Computed values

crystal  symmetry  system  theory  remark  result  experimental value
La2Cd2AsPO2  P4mm  -  r²SCAN shifted to the HSE06 gap  -  ordinary index no at 589 nm (E ⊥ c) 3.54; refractive index for 589 nm light polarised parallel to the c-axis 3.28  -
monoclinic ordered GdI0.5Cl2.5  #6  -  DFT-r2SCAN  -  E_f -2.4 eV per atom  -
orthorhombic ordered Cu2Te0.5Se2.5  #59  antimony incorporated on the selenium sublattice (Sb_Se) (next to 4 Cu), 1-in-20 replacement  BEEF-vdW  -  electronic DOS in a window of about ±0.4 eV centered on the Fermi energy 0.570 states/eV per atom  -
leiteite zinc metaarsenite  -  aluminum incorporated on the zinc sublattice (Al_Zn), growth conditions giving the lowest defect formation energy  r²SCAN+rVV10 with HSE06 band edges  -  ΔHf (EF = E_VBM + Eg/2) 0.90 eV  -
half-Heusler lithium zinc antimonide  -  -  HSE06 with spin–orbit coupling  -  thermoelectric power of the undoped crystal at 900 K 22 uV/K  -
CsCl-type BaO  Pm-3m  -  AK13  -  me* 0.55 m0  BaO (phase not stated): electron mass 0.59 m_e (600 K, Hall mobility)
monoclinic H6I2MgN2  #12  -  r²SCAN+rVV10 shifted to the HSE06 gap  -  direct absorption edge (α = 1 μm⁻¹) 4.94 eV; calculated absorption edge offset above Eg 0.17 eV; direct absorption edge (α = 10 μm⁻¹) 5.83 eV; α at 589 nm (direct transitions only) 0.00 per μm; maximum theoretical PV efficiency for a 0.5-micrometer-thick absorber (direct absorption only) 0.0 %  -
SrIrNiZn  R3m  (11-20) surface, 8.4 Å film  DFT-r2SCAN  -  calculated electronic band gap 0.0 eV  -
tetragonal CaSn4Te5  #139  -  Boltzmann equation in r²SCAN+rVV10  -  coherence fraction κC/(κP + κC) at 300 K from r2SCAN BTE calculations 19.38 %; ratio of κL in the most conductive direction to that in the least conductive at 300 K (Boltzmann transport, r²SCAN) 2.06; minimum principal component of κph(300 K) from the BTE at the r²SCAN level 0.84 W/m·K; average relative linewidth ⟨Γ/ω⟩ at 300 K from the r2SCAN phonon Boltzmann equation 6.56 %; r²SCAN+rVV10 κl,avg at T = 300 K 1.43 W/m·K  -
rhombohedral GeSc2Te4  #166  temperature: 600, bands: hse06, carriers: holes, doping: 19  perturbation theory (r²SCAN)  -  clamped-ion permittivity ε∞ used for AMSET transport calculations 14.4  -
CsKNi2Cl8  R-3  -  r²SCAN+U+rVV10 shifted to the HSE06 gap  -  calculated absorption edge offset above Eg 0.05 eV; direct absorption edge (α = 10 μm⁻¹) 2.85 eV; α at 589 nm (direct transitions only) 0.00 per μm; maximum theoretical PV efficiency for a 0.5-micrometer-thick absorber (direct absorption only) 7.8 %  -
cubic F6Ni3O6Sb4  #217  nitrogen incorporated on the oxygen sublattice (N_O), 1-in-12 replacement  DFT-r2SCAN  not the ground state; doubtful: two programs disagree under PBEsol  cell spin magnetic moment 11 Bohr magnetons  -
BaMgSnSb2  Cmc21  -  r²SCAN with spin–orbit coupling  The undoped crystal's own electrons and holes change the coefficient by 10 μV/K or more up to 10²¹ per cm³ at 300 K, up to 10²¹ at 600 K and up to 10²¹ at 900 K, and the second set's often at heavier doping and lower temperature too. Those values, of which some even have their sign reversed, hang on the overlap, and on giving electrons and holes the same relaxation time. r2SCAN can close a real gap. HSE06 gives these bands no gap  intrinsic a-axis conductivity normalised by the relaxation time τ at 300 K 64 ×10¹⁸ per Ω m s; intrinsic a-axis conductivity normalised by the relaxation time τ at 600 K 67 ×10¹⁸ per Ω m s; intrinsic a-axis conductivity normalised by the relaxation time τ at 900 K 72 ×10¹⁸ per Ω m s; undoped electrical conductivity over relaxation time along the b axis at 300 K 14 ×10¹⁸ per Ω m s; undoped electrical conductivity over relaxation time along the b axis at 600 K 14 ×10¹⁸ per Ω m s; undoped electrical conductivity over relaxation time along the b axis at 900 K 13 ×10¹⁸ per Ω m s  -
hexagonal GaIr3Zr2  #194  -  DFT-r2SCAN  -  main component Vzz of the EFG tensor at Zr 1.39 ×10²¹ V/m²; EFG asymmetry parameter η at the Zr site 0.00; Zr quadrupolar coupling constant CQ (absolute value) 5.92 MHz; maximum zirconium nuclear quadrupole resonance (NQR) frequency 1.78 MHz; main component Vzz of the EFG tensor at Ga -7.42 ×10²¹ V/m²; EFG asymmetry parameter η at the Ga site 0.00  -
tetragonal SrAl2S4 (strontium thioaluminate)  #97  biaxially strained by -1.6% in the (110) plane  DFT-PBEsol  -  calculated electronic band gap 3.7 eV  -
SrSnSb  Cmcm  -  r²SCAN+rVV10  -  band center ε_5p − EF of occupied Sb states -2.86 eV  -
monoclinic Mg3Rh2Y2  #12  -  DFT-r2SCAN  -  main component Vzz of the EFG tensor at Y 3.91 ×10²¹ V/m²; EFG asymmetry parameter η at the Y site 0.32; main component Vzz of the EFG tensor at Rh -8.22 ×10²¹ V/m²; EFG asymmetry parameter η at the Rh site 0.62  -
trigonal AgGa2Sc3(12-34) slab  #164  -  DFT-r2SCAN  -  E_surf 1.4 J m-2  -
orthorhombic LaNi  #63  -  DFT-PBEsol  -  electronic DOS in a window of about ±0.2 eV centered on the Fermi energy 0.832 states/eV per atom; mean magnitude of the group velocity on the Fermi surface 3.978 10⁵ m/s  -
cubic boron arsenide  #216  complex of silicon incorporated on the boron sublattice and a missing boron atom (Si_B–v_B)  DFT-HSE06  shallow levels aren't counted  q_max (most positive stable charge) 1 e; lowest stable net charge -2 e  -
hexagonal lanthanum oxide  -  sulfur hopping between interstitial positions, charge state -2  DFT-r2SCAN  In r2SCAN a form with the displaced host atom further from the guest, or the host further rearranged, lies up to 1.2 eV below the lowest compact form; The lowest form's or the saddle's largest moves, in the smaller cell and then in HSE06, add up to over 0.8 Å, so HSE06's value is less sure  migration energy for two-dimensional diffusion in the (0 0 1) plane 1.03 eV  -
orthorhombic GeMgNiO4  #74  -  DFT-HSE06  -  largest sphere-integrated Ni moment magnitude 1.71 Bohr magnetons  -
Ho2AlSi2  Immm  -  DFT-r2SCAN  -  λe-ph 0.38; percentage of the electron-phonon coupling constant λ from the three lowest branches 21 %; SC transition temperature with 4f magnetism ignored 0.24 K; superconducting critical temperature Tc in anisotropic theory with 4f magnetism ignored 0.31 K; McMillan Tc neglecting 4f magnetic moments 0.29 K; Tc (Allen-Dynes, no 4f moments) 0.29 K  -
trigonal MnS2Zn  #156  at T = 300 K  DFT-r2SCAN  -  grain-interior phonon thermal conductivity parallel to a at 100 nm grain size 8.1 W/m·K; b-axis lattice thermal conductivity of a single 100 nm grain 8.1 W/m·K; single-grain lattice thermal conductivity κl (c axis, 100 nm grain) 7.1 W/m·K  -
rhombohedral Cl6In2Pb  #146  -  DD-r²SCANH+SOC  -  calculated electronic band gap 4.4 eV  -
monoclinic F5FeMo  #15  -  r²SCAN+U  -  energy above the ground-state hull 61 meV/atom; ρ_calc 4.05 g/cc  -
monoclinic AgGaMgSe3  #8  -  DFT-r2SCAN  -  E_f -0.8 eV per atom  -
hexagonal Pt2ScZn3  #191  neutral zinc-on-platinum antisite (Zn_Pt), 36-atom host supercell, chemical potentials taken from the elemental phases  DFT-PBEsol  -  ΔEf 0.8 eV  -
monoclinic AgGaHg2SSe3  #8  -  DFT-HSE06  -  calculated electronic band gap 0.7 eV  -
Y2Au2In3  C2/m  -  DFT-r2SCAN  -  Fermi-level density of states g(EF) in the presence of SOC 0.40 per eV per atom  -
orthorhombic CsCuSe  #63  -1.2% uniaxial strain parallel to [100]  optPBE-vdW  -  lowest ω_opt(Γ) (< 0 if imaginary) 22.04 cm^-1  -
orthorhombic CsNpO6V  #74  -  r²SCAN shifted to the HSE06 gap  -  long-wavelength index of refraction 2.44; high-frequency dielectric constant 5.97; index of refraction n for 589 nm light 2.71; long-wavelength Δn 0.187; birefringence Δn at 589 nm 0.269; direct absorption edge (α = 1 μm⁻¹) 2.63 eV  -